First-principles data

KSbSe2 (#13) was studied in PBE (remark: doubtful: this method may have relaxed the cell to another structure than the given one), where its volume of the conventional unit cell equals 554.3 Å³ and its number of formula units Z equals 4.